Computed values

formula	space group	functional	result
NiPt₂	I4/mmm	MACE-MPA-0 (machine-learned potential)	conventional cell volume 85.42 Å³; number of atoms in the cell 6
Au₃Cs₅F	I4/mcm	r2SCAN meta-GGA	cell volume V 1485 Å³; number of atoms in the cell 36; volume per atom 41.24 Å³
SnAlNaO₄	I4̄	DFT-LDA	unit cell volume 209.7 Å³; number of formula units Z 2
GeSi₉	R3m	GFN1-xTB (tight binding)	unit-cell volume (hexagonal axes) 665.5 Å³; number of formula units Z 3
Co₄CP	Fddd	DFT (PBEsol)	cell volume V 474.6 Å³; number of formula units Z 8; volume per atom 9.888 Å³
Zn2GeSe4	I-4	r2SCAN meta-GGA	cell volume V 334.6 Å³; number of atoms in the cell 14
Ca₆S₂OCl₆	P3̄1m	rVV10	cell volume V 363.1 Å³; number of formula units Z 1
Ga₂Ru₂LaC	P4/mmm	DFT (PBEsol)	cell volume V 94.15 Å³; number of atoms in the cell 6
Zn₂Mg₂Sr	I4/mmm	r2SCAN+rVV10	unit-cell volume 237.3 Å³; number of formula units Z 2
ScTh₃As₄	Pm3̄m	SCAN	unit cell volume 206.7 Å³; number of atoms in the cell 8
Cr2CGe MAX phase	P63/mmc	MACE-MPA-0 (machine-learned potential)	unit cell volume (8 atoms) 88.15 Å³
SnTa	F4̄3m	DFT-LDA	unit cell volume 233.7 Å³; number of formula units Z 4; volume per atom 29.21 Å³
PtFe₃Hf₄	P4/mmm	MACE-MPA-0 (machine-learned potential)	cell volume (Z = 1) 129.6 Å³
Ga₂Sr₃Se₆	I4/mmm	MACE-MPA-0 (machine-learned potential)	volume of the conventional unit cell (Z = 2) 614.1 Å³
CrSeO₄	C2/c	SevenNet-l3i5 (machine-learned potential)	conventional cell volume (Z = 4) 400.8 Å³
Cu₃Ni₂Y₂	C2/m	r2SCAN+rVV10	volume of the unit cell 222.2 Å³; number of atoms in the cell 14; volume per atom 15.87 Å³
hafnium indium carbide MAX phase	-	SevenNet-0 (machine-learned potential)	unit cell volume (Z = 2) 143.1 Å³
ZnHgBeS₃	Imm2	HSE06 hybrid DFT	cell volume V 235.7 Å³; number of formula units Z 2
La₂GeSiO₇	Cm	DFT (PBEsol)	unit cell volume 332.1 Å³; number of atoms in the cell 22
half-Heusler SnPtTh	-	SevenNet-l3i5 (machine-learned potential)	volume of the conventional unit cell (Z = 4) 317.5 Å³; volume per atom 26.46 Å³
CsCrCl3	P21/c	r2SCAN+rVV10	unit cell volume 562.8 Å³; number of atoms in the cell 20
ordered Si₁.₅Ge₁.₅N₄	C2	DFT (PBEsol)	conventional cell volume (28 atoms) 291.8 Å³
RhCaIO₆	P3̄1c	r2SCAN meta-GGA	cell volume (Z = 2) 232.2 Å³
BaHg3Sc2Os2O12	Pn-3	r2SCAN+rVV10	volume of the conventional unit cell (40 atoms) 495.2 Å³